With r2SCAN + spin-orbit coupling, we obtain for TiV2Ir5 (Pbam) a spin magnetisation of 0.09 T.

Calculations on Pt2MnGa (I4/mmm) with r2SCAN + spin-orbit coupling yield a spin magnetisation of 0.87 T.

Calculations on Ba₃MnTi₂O₈ (No. 164) with r2SCAN + spin-orbit coupling yield a spin magnetisation of 0.26 T.

With r2SCAN + spin-orbit coupling, we obtain for Ta₂Ni₃Si (No. 194) a spin magnetisation of 0.43 T.

Calculations on MnNiRhIn (No. 216) with r2SCAN + spin-orbit coupling yield a spin magnetisation of 1.00 T.

Calculations on Fr₂AgF₄ (No. 64) with r2SCAN + spin-orbit coupling yield a spin magnetisation of 0.07 T.

Calculations on V₃As₂ (No. 83) with r2SCAN + spin-orbit coupling yield a spin magnetisation of 0.15 T.